Calculated properties

r2SCAN run on Al3O3N [R-3m] finished: unit cell volume (hexagonal axes, Z = 6) = 380.5 Å³, volume per atom = 9.060 Å³
PBEsol run on WIrO5 [Amm2] finished: conventional cell volume = 181.1 Å³, number of formula units Z = 2, volume per atom = 12.93 Å³